First-principles data

Rb3Pr2NdO6 (space group C2/m) by r2SCAN → Rb 4p orbital occupancy per atom 5.9, centroid of the occupied Rb 4p PDOS (E_VBM = 0) -9.89 eV, Pr 5d orbital occupancy per atom 1.3, centroid of the occupied Pr 5d PDOS (E_VBM = 0) -1.38 eV, Nd 5d orbital occupancy per atom 1.3, centroid of the occupied Nd 5d PDOS (E_VBM = 0) -1.37 eV
monoclinic NaBaB5O9 (space group P21/c, #14) by r2SCAN → Ba 5p orbital occupancy per atom 5.9, centroid of the occupied Ba 5p PDOS (E_VBM = 0) -9.98 eV, B 2p orbital occupancy per atom 1.1, centroid of the occupied B 2p PDOS (E_VBM = 0) -4.98 eV, O 2p orbital occupancy per atom 5.0, centroid of the occupied O 2p PDOS (E_VBM = 0) -2.89 eV